Simulation summary

hexagonal WBO3 (P63/m) by r²SCAN+U → formation energy -2.05 eV/atom
tetragonal FeAlSi (P4/nmm) by DFT (r2SCAN) → largest atomic moment 1.36 μB, magnetisation 0.00 T, size of the spin polarisation at Fermi level 0.00 %, lead of parallel spins over the best other order -15 meV per magnetic atom
MgZn2O3 (P-3m1), (11-20) surface, 9.0 Å film by r²SCAN+D3(BJ) → surface electron affinity 3.83 eV
orthorhombic TaNb2WP4 (Pmm2) by r²SCAN+SOC → formation energy -0.91 eV/atom
rhombohedral YSc2MgPd4 (R-3m) by DFT (r2SCAN) → field gradient Vzz (Y) 0.46 ×10²¹ V/m², field gradient's asymmetry (Y) 0.00, field gradient Vzz (Sc) 1.27 ×10²¹ V/m², field gradient's asymmetry (Sc) 0.00, quadrupole coupling size (Sc) 6.75 MHz, highest NQR line (Sc) 1.45 MHz
monoclinic SrCa3Au (Cm) by DFT (r2SCAN) → bulk modulus 21 GPa
orthorhombic Hf2MnVPt4 (Cmmm) by PET-OMat-S (machine-learned potential) → formation energy -0.75 eV/atom
Pd5PtAl6 (Immm) by DFT (r2SCAN) → resistivity times mean free path along worst axis 10.5 ×10⁻¹⁶ Ω m²
amorphous Si oxynitride with 40% N by r²SCAN+rVV10 (remark: a learned potential made the glass) → density 2.74 g/cm³
Na2Mg2SbP (P4/nmm), 2 + 2 superlattice by DFT (r2SCAN) → volume 24.2 Å³/atom
orthorhombic FePd4Cu (Cmmm) by DFT (r2SCAN) → states at the Fermi level 0.49 per eV per atom
trigonal BaMo(AsO4)2 (P-3) by r²SCAN+U → gap slope with pressure 24.7 meV/GPa, theoretical gap slope with log volume -1.18 eV, theoretical least direct gap slope with log volume -0.61 eV, log moment slope with log volume 0.03, hydrostatic bulk modulus 47.9 GPa